Computed values

orthorhombic GaLa<sub>3</sub>O<sub>6</sub> [Cmc2<sub>1</sub>, orthorhombic] by r²SCAN (remark: signs depend on the cell's orientation) -> d33 coefficient for second-harmonic generation -2.16 pm/V, d31 coefficient for second-harmonic generation 1.56 pm/V, d32 coefficient for second-harmonic generation 1.01 pm/V
orthorhombic Ta<sub>2</sub>Nb<sub>2</sub>AsBi<sub>3</sub> [Pmm2, orthorhombic] by r²SCAN -> formation energy 0.2 eV per atom
Zr(0001)/tetragonal PbTiO<sub>3</sub>(100) by r2SCAN+rVV10 (remark: this method failed a lab check: work of separation) -> work of separation per unit area 3.05 J m-2
hexagonal Ir<sub>6</sub>LaGe<sub>4</sub> [P-6m2, hexagonal] by r²SCAN -> reflectance at 450 nm 49 %, reflectance at 550 nm 50 %, reflectance at 633 nm 50 %, reflectance at 650 nm 50 %